Q: What does optB88-vdW give for tetragonal NiIr2Si6 (I4/mmm)?
A: The cell volume V is 274.4 Å³ and the number of atoms in the cell is 18.

Q: What does DFT-PBEsol give for monoclinic Cu4MgCaSr2Sb4 (C2/m)?
A: The volume of the unit cell is 544.3 Å³ and the number of atoms in the cell is 24.

Q: What does DFT-PBEsol give for LiNbO3 (C2/m)?
A: The volume of the unit cell is 238.0 Å³, the number of formula units Z is 4 and the volume per atom is 11.90 Å³.

Task: estimate the SevenNet-l3i5+D3(BJ) (machine-learned potential) result for triclinic SnPdS4 (P-1).
Answer: cell volume V (6 atoms) 120.5 Å³ and volume per atom 20.08 Å³

Task: estimate the DFT-r2SCAN result for orthorhombic Ag3Nb5 (Cmm2).
Answer: volume of the conventional unit cell 282.8 Å³, number of formula units Z 2 and volume per atom 17.67 Å³

Q: What does PET-OMAD-S (machine-learned potential) give for chalcopyrite cadmium tin arsenide?
A: The unit-cell volume is 448.0 Å³ and the number of atoms in the cell is 16.

Q: What does DFT-r2SCAN give for Rh2Ge (Fm-3m)?
A: The unit-cell volume is 185.4 Å³, the number of atoms in the cell is 12 and the volume per atom is 15.45 Å³.

Task: estimate the DFT-r2SCAN result for orthorhombic La2OTe2 (Pmmn).
Answer: unit-cell volume (10 atoms) 288.3 Å³

Q: What does DFT (LDA) give for tetragonal SiSn (I-4m2)?
A: The unit cell volume is 82.27 Å³, the number of formula units Z is 2 and the volume per atom is 20.57 Å³.

Task: estimate the PET-OMat-S (machine-learned potential) result for monoclinic Tl2MgSiTeSe3 (Cm).
Answer: unit cell volume (16 atoms) 481.4 Å³

Q: What does WC give for cubic AlFeMnMo (F-43m)?
A: The volume of the unit cell (16 atoms) is 195.0 Å³.

Task: estimate the r2SCAN+D3 result for NbAsO4 (P21/c).
Answer: conventional cell volume (24 atoms) 320.4 Å³